First-principles data

junction between gallium arsenide and aluminum arsenide (substrate: In₀.₃Ga₀.₇As(001)); HSE06+SOC; electron barrier from the first layer into the second 0.246 eV; hole barrier from the first layer into the second 0.596 eV; computed first layer's gap 0.964 eV; computed second layer's gap 1.81 eV [lab value: the interface of GaAs with AlAs: conduction band offset 0.29 eV (AlAs's edge is the higher, 300 K), valence band offset 0.56 eV (GaAs's edge is the higher)]
junction between Zn₀.₄₃₇₅Mg₀.₅₆₂₅S₀.₅₆₂₅Te₀.₄₃₇₅ and Cd₀.₆₈₇₅Mg₀.₃₁₂₅S₀.₆₈₇₅Se₀.₃₁₂₅ (substrate: InP(110)); HSE06+SOC; electron barrier from the first layer into the second -0.833 eV; hole barrier from the first layer into the second 0.725 eV; computed first layer's gap 2.464 eV; computed second layer's gap 2.355 eV
NaSbO3/BiAl0.5Sc0.5O3 on LaAl0.5Sc0.5O3(001); a dielectric-dependent hybrid+SOC (remark: this method failed a lab check: barrier for electrons); electron barrier from the first layer into the second 1.55 eV
junction between Si₀.₈₄₃₇₅Ge₀.₁₅₆₂₅ and Si₀.₅₆₂₅Ge₀.₄₃₇₅ (substrate: Si₀.₇₅Ge₀.₂₅(001)); HSE06+SOC; electron barrier from the first layer into the second 0.179 eV; hole barrier from the first layer into the second -0.253 eV; computed first layer's gap 1.01 eV; computed second layer's gap 0.936 eV